NbSnPtSe6 [R3, no. 146] by BEEF-vdW => formation energy per atom -0.43 eV/atom
alacranite (As8S9) [P2/c, no. 13] by r2SCAN+rVV10 => formation energy per atom -0.16 eV/atom
HfPd9Te2 [P4/mmm, no. 123] by r²SCAN => formation energy per atom -0.41 eV/atom
Ru3Sn4Sb3 [Im-3m] by r²SCAN => formation energy per atom -0.20 eV/atom
β-Ti3Au by BEEF-vdW => formation energy per atom -0.29 eV/atom
GaAl4BAs6 [P3m1, no. 156] by HSE (remark: doubtful: it includes the strain energy of another functional's geometry) => formation energy per atom -0.41 eV/atom
Ba3Pd2Au3 [Cmcm, no. 63] by GGA-PBEsol => formation energy per atom -0.61 eV/atom
ScSnF7 [P2_1/c, no. 14] by r²SCAN => formation energy per atom -3.38 eV/atom
Ti3Sb [Cmcm] by BEEF-vdW (remark: doubtful: it includes the strain energy of another functional's geometry) => formation energy per atom -0.34 eV/atom
Cs2InAlSe4 [C2, no. 5] by r2SCAN+rVV10 => formation energy per atom -1.24 eV/atom
LiCu3 [I4/mmm, no. 139] by GGA-PBEsol => formation energy per atom -0.01 eV/atom
NiPd3S4 [P4_2/m, no. 84] by r²SCAN => formation energy per atom -0.48 eV/atom
InSb2S4Cl [C2/m] by HSE06, corrected for spin-orbit coupling => formation energy per atom -0.51 eV/atom
BaScPd2Ga2 [P-3m1, no. 164] by r²SCAN => formation energy per atom -0.79 eV/atom
Tl2MnCl6 [Fm-3m] by r2SCAN+U+rVV10 => formation energy per atom -1.16 eV/atom
Fe2AuNi4 [Imm2, no. 44] by GGA-PBEsol => formation energy per atom 0.04 eV/atom